DFT results

TiTa5C4 in C2/m by r²SCAN => resistivity times mean free path along worst axis 35.8 ×10⁻¹⁶ Ω m²
LiLuO2 in I41/amd by a fit to the RPA's screening (on r²SCAN's bands) => inverse range of the screening 1.40 Å⁻¹
MgCdSi2As4 in I-4 by r²SCAN => density 4.32 g/cm³, energy above competing phases -2 meV/atom, cohesive energy 3.26 eV/atom
C2H14F4N2O2V in P-1 by r²SCAN+U+rVV10 shifted to the HSE06 gap => refractive index at long wavelengths 1.54, electronic permittivity 2.36, refractive index at 589 nm 1.55, birefringence at long wavelengths 0.120, birefringence at 589 nm 0.128, Abbe number 65